{"formula": "ordered Hf₀.₅Zr₀.₅O₂", "sg": "I4₁md", "xc": "r2SCAN meta-GGA", "bulk/shear modulus ratio": 2.90, "longitudinal speed of sound [km s⁻¹]": 5.86, "S-wave velocity VS [km s⁻¹]": 2.85, "average sound velocity [km s⁻¹]": 3.20, "characteristic Debye temperature Θ [K]": 426, "minimum phonon thermal conductivity [W/m·K]": 1.3}
{"formula": "Au₂CaGe", "sg": "Pnma", "xc": "r2SCAN meta-GGA", "N_3d(EF) of Ca in states/(eV·Ca atom)": 0.37, "N_5d(EF) of Au in states/(eV·Au atom)": 0.12, "N_4s(EF) of Ge in states/(eV·Ge atom)": 0.030, "N_4p(EF) of Ge in states/(eV·Ge atom)": 0.74}